Computed values

TaNiP (space group P63/mmc) was studied in LDA (VWN), where its DOS within ~0.2 eV of E$_{F}$ equals 0.330 states/eV per atom.
A (110) film of Ni$_{4}$Zn (thickness ≈ 12 Å, indexed as {210} in the underlying cubic cell, Cu substituted for the outermost Ni) was studied in r2SCAN meta-GGA, where its DOS within ~0.2 eV of E$_{F}$ equals 0.819 states/eV per atom, its electron spin polarization in an energy window around E$_{F}$ equals -57.04 % and its largest on-site spin moment equals 0.559 μB.
Within r2SCAN meta-GGA, Hf$_{2}$AlN (space group #160) (at the lattice parameters of Hf$_{2}$InN) is found to have a DOS within ~0.2 eV of E$_{F}$ of 0.345 states/eV per atom and an average Fermi velocity of 5.337 10⁵ m/s.
Within r2SCAN+SOC, V$_{3}$Zn (space group #123) is found to have a DOS within ~0.2 eV of E$_{F}$ of 0.881 states/eV per atom and an average Fermi velocity of 2.755 10⁵ m/s.
rhombohedral Bi (space group R-3m) (+1.5% uniaxial strain along [1-100]) was studied in DFT (PBEsol), where its DOS within ~0.2 eV of E$_{F}$ equals 0.110 states/eV per atom, its strain energy equals 1.283 meV per atom and its uniaxial stress (tension positive) equals 0.789 GPa.
Within mBEEF, Co$_{2}$RhAl$_{3}$ (space group #123) is found to have a DOS within ~0.2 eV of E$_{F}$ of 0.285 states/eV per atom, an electron spin polarization in an energy window around E$_{F}$ of 42.19 % and a largest on-site spin moment of 0.412 μB.
Within DFT-LDA, the (110) surface of FeRhPdZn (space group F-43m) (8.4 Å film) is found to have a DOS within ~0.2 eV of E$_{F}$ of 0.743 states/eV per atom and a largest on-site spin moment of 3.107 μB.
Within DFT (PBEsol), a (001)-oriented LuNiAl$_{2}$ surface (space group #63) (t$_{film}$ = 16.9 Å) is found to have a DOS within ~0.2 eV of E$_{F}$ of 0.575 states/eV per atom.
Hf2VAl (space group P4/mmm) (on the lattice of Hf2VIn) was studied in DFT (PBEsol), where its DOS within ~0.2 eV of E$_{F}$ equals 1.152 states/eV per atom, its average Fermi velocity equals 2.728 10⁵ m/s, its electron spin polarization in an energy window around E$_{F}$ equals -13.75 % and its largest on-site spin moment equals 0.242 μB.
Within r2SCAN meta-GGA, a (100)-oriented Y$_{3}$Rh surface (space group #62) (t$_{film}$ = 7.1 Å) is found to have a DOS within ~0.2 eV of E$_{F}$ of 1.420 states/eV per atom.
Nb$_{2}$Cr (space group #140) was studied in DFT (PBEsol), where its DOS within ~0.2 eV of E$_{F}$ equals 1.294 states/eV per atom, its polycrystalline shear modulus in the Voigt-Reuss-Hill approximation equals 29.71 GPa, its isotropic Young's modulus in the Voigt–Reuss–Hill (VRH) scheme equals 84.71 GPa, its single-crystal elastic constant C11 equals 236.5 GPa, its single-crystal elastic constant C12 equals 181.2 GPa and its single-crystal elastic constant C13 equals 165.8 GPa.
Within DFT (PBEsol), the (100) surface of CaPdAuGa2 (space group P4/nmm) (4.2 Å film) (remark: doubtful) is found to have a DOS within ~0.2 eV of E$_{F}$ of 0.333 states/eV per atom.